With r2SCAN, we obtain for Ca<sub>2</sub>Mg<sub>3</sub>NiO<sub>24</sub>Pb<sub>2</sub>Sr<sub>4</sub>W<sub>4</sub> (P-1) (remark: with spin-orbit coupling) an energy relative to competing phases of 32 meV per atom.
With a dielectric-dependent hybrid + SOC, we obtain for the junction between KNbO<sub>3</sub> and Ba<sub>x</sub>Pb<sub>1−x</sub>TiO<sub>3</sub> (x = 0.5) on a (001) KNbO<sub>3</sub> substrate (remark: this method failed a lab check: barrier for electrons) a conduction band lineup (Ba<sub>0.5</sub>Pb<sub>0.5</sub>TiO<sub>3</sub> measured from KNbO<sub>3</sub>) of 0.381 eV.
Calculations on Ag<sub>2</sub>SbTe (P-6m2) with WC yield an E<sub>form</sub> of 0.05 eV per atom.
With r2SCAN, we obtain for the Sc-Ni-Au compound Sc<sub>2</sub>NiAu (P4/mmm) an EFG tensor eigenvalue V<sub>zz</sub> for Sc of 0.15 ×10²¹ V/m², a η of the EFG at Sc of 0.00, a Sc quadrupolar coupling constant C<sub>Q</sub> (absolute value) of 0.820 MHz, a highest pure quadrupole resonance frequency of scandium of 0.176 MHz, an EFG tensor eigenvalue V<sub>zz</sub> for Ni of 0.62 ×10²¹ V/m² and a η of the EFG at Ni of 0.00.